First-principles data

crystal; symmetry; system; theory; surface energy [J/m2]
CaHg2Cd3F12; Pmm2, orthorhombic; (111)-oriented surface; r2SCAN+rVV10; 0.71